DFT results

Calculations on AlCu3P2 (No. 25) with r2SCAN+rVV10 yield a magnetic moment of 0.00 μB/formula unit.

Calculations on VHfO4 (No. 7) with HSE06 (remark: another spin order may be lower) yield a total spin moment of 1.00 μB per formula unit.

With r²SCAN, we obtain for Ta8RbB2Te8 (No. 31) a total magnetic moment of 0.00 μB/formula unit.

Calculations on Ni5SrSb3 (No. 63) with r²SCAN yield a total spin moment of 0.00 μB per formula unit.